DFT results

Task: estimate the r²SCAN+rVV10 result for CaTi8Se16 (P-3m1).
Answer: distance to the convex hull 10 meV atom⁻¹, cohesive energy Ec 4.78 eV/atom, N(EF) 0.44 per eV per atom, band-structure Sommerfeld coefficient γ_band 25.8 mJ/(mol K²) and volumetric mass density 4.87 g/cm^3

Q: What does r2SCAN meta-GGA give for Sr2IrCu3Ge4 (P-4m2)?
A: The distance to the convex hull is 67 meV atom⁻¹, the cohesive energy Ec is 4.21 eV/atom, the N(EF) is 0.42 per eV per atom, the band-structure Sommerfeld coefficient γ_band is 9.9 mJ/(mol K²), the volumetric mass density is 7.60 g/cm^3 and the formation energy per atom including spin-orbit coupling is -0.414 eV/atom.

Task: estimate the r2SCAN meta-GGA result for Ni2Ta9S6 (P-62m).
Answer: distance to the convex hull 0.0 meV atom⁻¹, cohesive energy Ec 6.65 eV/atom, N(EF) 0.33 per eV per atom, band-structure Sommerfeld coefficient γ_band 13.3 mJ/(mol K²), volumetric mass density 10.66 g/cm^3 and formation energy per atom including spin-orbit coupling -0.844 eV/atom

Task: estimate the r2SCAN meta-GGA result for CaLaRh2 (P4/mmm).
Answer: distance to the convex hull 75 meV atom⁻¹, cohesive energy Ec 4.76 eV/atom, N(EF) 0.33 per eV per atom, band-structure Sommerfeld coefficient γ_band 3.16 mJ/(mol K²) and volumetric mass density 7.59 g/cm^3